Computed values

| Crystal | Space group | Method | Remark | Result |
|---|---|---|---|---|
| calcite-type BO3V | - | hybrid DFT (HSE06) | - | magnetic moment 2.0 μB/formula unit |
| Zr8Ge7WO32 | I-4 | hybrid DFT (HSE06) | the magnetic order is undecided | total moment μ_tot 2.00 μB per formula unit |
| Hf4PdC3 | R-3m | DFT (r2SCAN) | - | total spin moment per formula unit 0.00 μB |
| tetragonal Bi2CoF4O2 | I4/mmm | r2SCAN+U+rVV10 | - | net magnetic moment 0.00 μB per formula unit |
| triclinic Mg4N4Ti | P-1 | r2SCAN+rVV10 | - | net moment 0.00 μB/formula unit |
| luzonite-type In3GaAs4 | P-43m | r2SCAN+rVV10 | - | total moment μ_tot 0.00 μB per formula unit |
| monoclinic FePS3 | C2/m | rVV10 | other calculations of this phase find no net moment | magnetic moment per formula unit 3.92 μB |
| tetragonal Er2In2La2O | I4/mmm | DFT (PBEsol) | another spin order may be lower | total spin moment per formula unit 5.18 μB |